Calculated properties

At the r2SCAN+rVV10 level, the (10-1) surface of TiS3 (space group P21/m) (ending in S over 2 S, from the bulk band edges) shows an E_vac − E_CBM of 4.98 eV.

According to DFT (LDA), a (001) film of CaCo4Sn6 (ca. 9 Å thick, in the ordered crystal's own setting, outermost Sn sites occupied by Ge) has an E_vac − E_CBM of 4.75 eV.

According to DFT (r2SCAN), monoclinic SnGe2O6 (100) (space group C2/c, no. 15) (O-terminated, with Sn beneath, from the bulk band edges) has an E_vac − E_CBM of 5.65 eV.

According to hybrid DFT (HSE06), tetragonal AgHg2InS4 (110) (space group I-42m, no. 121) (terminated by half a plane of Hg2S2, with AgInS2 beneath, from the bulk band edges) has an E_vac − E_CBM of 5.48 eV.

According to hybrid DFT (HSE06), B20 osmium monosilicide (111) (Si-terminated, with 3 Os beneath, from the bulk band edges) has an E_vac − E_CBM of 4.30 eV.

At the hybrid DFT (HSE06) level, ilmenite-type cadmium metastannate (01-12) (O-terminated, with O and Cd beneath, from the bulk band edges) shows an E_vac − E_CBM of 4.71 eV.

According to hybrid DFT (HSE06), trigonal BaGaGeH (11-20) (space group P3m1, no. 156) (thickness t = 4.3 Å) has an E_vac − E_CBM of 2.71 eV.

According to hybrid DFT (HSE06), monoclinic CoTi2O2(PO4)2 (10-1) (space group P21/c, no. 14) (O-terminated, with O, O, half a plane of P, O, O and Ti beneath, from the bulk band edges) has an E_vac − E_CBM of 5.52 eV.

At the hybrid DFT (HSE06) level, the (001) surface of GaAl7N8 (space group Cm) (ending in Al2N2 over Al2N2 and Al2N2, from the bulk band edges) shows an E_vac − E_CBM of 1.41 eV.

At the hybrid DFT (HSE06) level, orthorhombic YWO4 (131) (space group Cmmm, no. 65) (O-terminated, with YWO2 beneath, from the bulk band edges) shows an E_vac − E_CBM of 3.06 eV.

At the hybrid DFT (HSE06) level, the (101) surface of Sr2Sn (space group Pnma) (ending in Sr over Sn, from the bulk band edges) shows an E_vac − E_CBM of 2.48 eV.

According to hybrid DFT (HSE06), triclinic Nb2S9 (10-1) (space group P-1, no. 2) (S-terminated, with S, S, S, S, S and 2 S beneath, from the bulk band edges) has an E_vac − E_CBM of 3.58 eV.

According to DFT (r2SCAN), Ruddlesden-Popper K3Zn2F7 (100) (K3Zn2F7-terminated, with K3Zn2F7 beneath, from the bulk band edges) has an E_vac − E_CBM of 1.31 eV.

At the DFT (r2SCAN) level, the (001) surface of Cu2Ga2Se3S (space group C2) (ending in Se over Ga, from the bulk band edges) shows an E_vac − E_CBM of 4.43 eV.

According to DFT (r2SCAN), orthorhombic Y2HfO5 (001) (space group Cmcm, no. 63) (thickness t = 16.1 Å) has an E_vac − E_CBM of 0.93 eV.

According to hybrid DFT (HSE06), monoclinic TbMoO4F (010) (space group P21/c, no. 14) (O-terminated, with O beneath, from the bulk band edges) (remark: 4f levels left out) has an E_vac − E_CBM of 4.67 eV.

According to hybrid DFT (HSE06), the (001) surface of AgCuHgSiSe4 (space group I-4) (ending in Ag (out of AgCu) over 2 Se, from the bulk band edges) has an E_vac − E_CBM of 4.44 eV.

At the DFT (LDA) level, the (100) surface of In4PAs2Sb (space group I-42m) (12.3 Å film) shows an E_vac − E_CBM of 4.65 eV.

At the DFT-PBEsol level, rhombohedral lithium azide (11-20) (space group R-3m, no. 166) (thickness t = 9.7 Å) shows an E_vac − E_CBM of 2.44 eV.

According to hybrid DFT (HSE06), the (11-20) surface of RbNiBr3 (space group P63/mmc) (10.9 Å film) (remark: not the ground state) has an E_vac − E_CBM of 3.74 eV.

According to DFT-PBEsol, tetragonal MgSnBi2 (110) (space group I-42d, no. 122) (thickness t = 9.5 Å) has an E_vac − E_CBM of 4.23 eV.

At the hybrid DFT (HSE06) level, the (010) surface of Zn4MnTe5 (space group Cm) (ending in Zn4MnTe5 over Zn4MnTe5, from the bulk band edges) shows an E_vac − E_CBM of 3.26 eV.

At the r2SCAN+rVV10 level, tetragonal Mg4TeSe2S (001) (space group P-4m2, no. 115) (terminated by half a plane of Te, with Mg beneath, from the bulk band edges) shows an E_vac − E_CBM of 4.64 eV.

According to r2SCAN+rVV10, S substituting for Cl in a sheet of TlOCl (1 in 8) (remark: doubtful) has an E_vac − E_CBM of 6.71 eV.

According to hybrid DFT (HSE06), orthorhombic MnHfSb2O8 (130) (space group Cmmm, no. 65) (terminated by half a plane of Sb, with 2 O beneath, from the bulk band edges) has an E_vac − E_CBM of 4.36 eV.

At the r2SCAN+U level, orthorhombic In2VO5 (100) (space group Pna21, no. 33) (terminated by 2 O, with InV beneath, from the bulk band edges) shows an E_vac − E_CBM of 4.15 eV.